When Li2PbCl4 (space group I-42d) is calculated with DFT-r2SCAN, the energy above hull (E_hull) is 38 meV/atom, the cohesive energy per atom is 3.34 eV/atom, the density is 3.68 g/cm3 and the DFT+SOC formation energy is -1.698 eV/atom.

When monoclinic erbium thulium silver sulfide ErTmAg2S4 (space group P2/m) is calculated with r2SCAN+rVV10 (remark: 4f levels left out), the energy above hull (E_hull) is 23 meV/atom and the density is 6.86 g/cm3.

When KYTiO4 (space group Pbcm) is calculated with DFT-r2SCAN, the energy above hull (E_hull) is 0.0 meV/atom, the cohesive energy per atom is 6.28 eV/atom and the density is 4.23 g/cm3.

We ran r2SCAN+rVV10 on orthorhombic C2H7N3O3 (space group Pna2_1) and found that its energy above hull (E_hull) is 269 meV/atom, its cohesive energy per atom is 4.10 eV/atom and its density is 1.68 g/cm3.